## TaBr2F2 (No. 14)
r²SCAN+rVV10 results
cell volume: 222.9 Å³
number of formula units Z: 2
volume per atom: 22.29 Å³

## PtCu3 (No. 166)
PET-OMat-S (machine-learned potential) results
volume of the conventional unit cell (hexagonal axes, Z = 3): 156.2 Å³
volume per atom: 13.02 Å³

## La5In (P4/mmm)
HISS results
cell volume (6 atoms): 223.5 Å³
volume per atom: 37.25 Å³

## In2Ga2N3As (No. 160)
GFN1-xTB (tight binding) results
remark: doubtful: it relaxed to a cell whose proportions differ from the given one's by over 8%
volume of the unit cell (hexagonal axes, Z = 3): 391.5 Å³

## PdCo2Sn4 (No. 12)
MACE-MPA-0 (machine-learned potential) results
unit-cell volume (14 atoms): 264.4 Å³
volume per atom: 18.89 Å³

## HfSn2 (No. 70)
r2SCAN results
conventional cell volume: 1203 Å³
number of formula units Z: 16

## Ag2MgSnSTe3 (No. 9)
PET-OMAD-S (machine-learned potential) results
conventional cell volume: 957.4 Å³
number of formula units Z: 4

## Rb2PdP2 (No. 63)
r²SCAN+rVV10 results
unit cell volume (20 atoms): 562.2 Å³

## CaSn2S3 (No. 139)
PBEsol results
unit cell volume: 280.8 Å³
number of atoms in the cell: 12

## Lu2NBi (P4/nmm)
r²SCAN+SOC results
unit cell volume: 173.4 Å³
number of atoms in the cell: 8
volume per atom: 21.68 Å³

## Ca2FeReO6 (P21/c)
r2SCAN results
unit cell volume (Z = 2): 228.2 Å³

## bismuth monotelluride (BiTe) (No. 225)
PET-OMAD-S (machine-learned potential) results
unit cell volume (Z = 4): 260.6 Å³

## LaPd6As (P4/mmm)
MACE-MPA-0 (machine-learned potential) results
volume of the conventional unit cell: 138.2 Å³
number of atoms in the cell: 8
volume per atom: 17.28 Å³

## WNi3 (No. 123)
r2SCAN results
unit cell volume: 47.40 Å³
number of atoms in the cell: 4

## Zr2Mn5Sn3 (No. 160)
r2SCAN results
cell volume V (hexagonal axes, Z = 9): 1677 Å³

## D022 titanium trialuminide
r2SCAN results
unit cell volume: 125.2 Å³
number of atoms in the cell: 8